{"compound": "Rb2Te2 (021) surface", "space_group": "Pbam, orthorhombic", "method": "r²SCAN+rVV10", "surface energy γ [J m-2]": 0.31}
{"compound": "Au6SnSb", "space_group": "I4/mmm, tetragonal", "system": "Sb-121 Moessbauer spectrometry", "method": "r²SCAN", "Sb Mössbauer isomer shift with respect to InSb [mm/s]": -3.20, "e²qQ for Sb [mm/s]": 3.78, "electric field gradient (EFG) V_zz at antimony nuclei [×10²¹ V/m²]": -8.63, "EFG asymmetry parameter η at the Sb site": 0.05}
{"compound": "Ti2ZnB2", "space_group": "Cmmm, orthorhombic", "method": "r²SCAN", "mean Bader effective charge Q_B of Ti [e]": 1.41, "mean Bader effective charge Q_B of Zn [e]": -0.68, "mean Bader effective charge Q_B of B [e]": -1.07}
{"compound": "Mg3AuAl3Si2", "space_group": "P-62m, hexagonal", "method": "r²SCAN", "formation enthalpy [eV/atom]": -0.26}
{"compound": "Cu3TaTe2S2", "space_group": "Cmm2, orthorhombic", "method": "HSE06", "calculated energy gap [eV]": 1.94}
{"compound": "NiAs-type CuSn", "method": "r²SCAN", "Cu root mean square displacement (1D RMSD) at 298 K [Å]": 0.101, "Sn root mean square displacement (1D RMSD) at 298 K [Å]": 0.098}
{"compound": "SrCeNi2P2", "space_group": "P-3m1", "method": "r²SCAN", "net magnetic moment μ [μ_B/atom]": 0.09}
{"compound": "Sc2MgSi2", "space_group": "P4/mbm, tetragonal", "method": "r²SCAN", "PDOS(E_F) of scandium 3d orbitals per eV per atom of Sc": 0.52, "PDOS(E_F) of silicon 3p orbitals per eV per atom of Si": 0.16}